DFT-r2SCAN run on SrAl2TeO6 (C2/c) finished: F_vib(50 K) = 74 meV per atom, F_vib(100 K) = 72 meV per atom, F_vib(200 K) = 63 meV per atom, F_vib(298 K) = 48 meV per atom, F_vib(600 K) = -35 meV per atom, F_vib(1000 K) = -199 meV per atom
r2SCAN+rVV10 run on LiUO₂(PO₄)·4H₂O (P4/n) finished: F_vib(50 K) = 169 meV per atom, F_vib(100 K) = 167 meV per atom, F_vib(200 K) = 160 meV per atom, F_vib(298 K) = 147 meV per atom, F_vib(600 K) = 81 meV per atom, F_vib(1000 K) = -50 meV per atom
DFT-r2SCAN run on AlMgYS₄ (Imma) finished: F_vib(50 K) = 43 meV per atom, F_vib(100 K) = 41 meV per atom, F_vib(200 K) = 27 meV per atom, F_vib(298 K) = 5 meV per atom, F_vib(600 K) = -106 meV per atom, F_vib(1000 K) = -312 meV per atom
DFT-r2SCAN run on KMoSbO5 (P21/c) finished: F_vib(50 K) = 61 meV per atom, F_vib(100 K) = 58 meV per atom, F_vib(200 K) = 43 meV per atom, F_vib(298 K) = 20 meV per atom, F_vib(600 K) = -87 meV per atom, F_vib(1000 K) = -285 meV per atom
DFT-r2SCAN run on β-Al₃Y (R3̄m) finished: F_vib(50 K) = 41 meV per atom, F_vib(100 K) = 39 meV per atom, F_vib(200 K) = 26 meV per atom, F_vib(298 K) = 3 meV per atom, F_vib(600 K) = -107 meV per atom, F_vib(1000 K) = -313 meV per atom
r2SCAN+rVV10 run on 2H-MoTe2 (P63/mmc) finished: F_vib(50 K) = 29 meV per atom, F_vib(100 K) = 25 meV per atom, F_vib(200 K) = 4 meV per atom, F_vib(298 K) = -27 meV per atom, F_vib(600 K) = -166 meV per atom, F_vib(1000 K) = -410 meV per atom